Calculated properties

## ordered MgGeAs<sub>1.5</sub>P<sub>0.5</sub> [C2], temperature: 300 K
r²SCAN results
frequency below which heat is carried (50%): 44 cm-1
frequency below which heat is carried (90%): 107 cm-1

## Fe<sub>3</sub>V(PO<sub>4</sub>)<sub>4</sub> [Pm]
r²SCAN+U results
distance to the next valence band of its spin: 0.14 eV

## amorphous Al-B-P-O (cation ratio Al:B:P = 52:35:13)
r²SCAN+rVV10 results
remark: a learned potential made the glass
longitudinal speed of sound: 6.20 km/s
transverse speed of sound: 3.55 km/s

## Sr2InGaN [P21/m]
r²SCAN+rVV10 results
interband ε2 (3 eV): 6.3
interband ε2 (5 eV): 4.9